First-principles data

According to DFT (r2SCAN), Y₄PS₃ in Cmmm has a unscreened plasma energy of free electrons of 5.18 eV, a least unscreened plasma energy over polarisations of 4.76 eV, a lowest plasmon of 2.38 eV, a width of clear window above plasmon of 0.19 eV, a plasmonic quality −ε1/ε2 at 633 nm of 2.8 and a sunlight absorbed by an opaque piece of 33 %.
According to r²SCAN+rVV10, the (110) face of thorium rhenium boride (ThReB₄) in Cmmm has a surface energy of 2.68 J/m².
At the r²SCAN+rVV10 shifted to the HSE06 gap level, HfTeS₄ in P2/m shows a refractive index at 589 nm (perpendicular to the ab plane) of 3.18, a refractive index at 589 nm (along b) of 4.63 and a refractive index at 589 nm (along a) of 5.29.
According to r²SCAN+U, MnB₂S₄O₁₆ in P2₁/c has a rms displacement along one axis at 0 K (Mn) of 0.048 Å, a rms displacement along one axis at 0 K (B) of 0.054 Å, a rms displacement along one axis at 0 K (S) of 0.044 Å and a rms displacement along one axis at 0 K (O) of 0.065 Å.
According to DFT (r2SCAN), Na6(SO4)2ClF in Fm-3m has a bulk modulus of 47 GPa.
At the PET-OMat-S (machine-learned potential) level, hafnium tantalum selenide (HfTa₂Se₄) in C2/m shows a volume of 20.6 Å³ per atom.
According to DFT (r2SCAN), niobium carbide (Nb₅C₂) in C2/c has a field gradient Vzz (C) of 0.37 ×10²¹ V/m² and a field gradient's asymmetry (C) of 0.91.
According to MACE-MPA-0 (machine-learned potential), V(Cr)⁰ in chromium nickel nitride (CrNiN₂) in I4̄2d (32-atom cell, from the pure elements) has a defect formation energy of 3.18 eV.
According to r²SCAN+rVV10, lithium niobium oxide (Li₂Nb₄O₁₁) in C2/m has a mean electron mass of 1.50 electron masses.
According to DFT (r2SCAN), iron arsenide (FeAs₄) in C2/m (at 600 K) has a median free path (heat carriers) of 31 nm, a median speed (heat carriers) of 2.8 km/s and a median lifetime (heat carriers) of 11 ps.
According to r²SCAN+rVV10, potassium sodium selenide (KNaSe₅) in Cm has a volume of 26.7 Å³ per atom.
At the DFT (r2SCAN) level, Zn5Al in Amm2 shows an absorption of a small sphere in water (400 to 700 nm) of 4.1 μm²/μm³ and an absorption of a small sphere in water (700 to 1350 nm) of 2.1 μm²/μm³.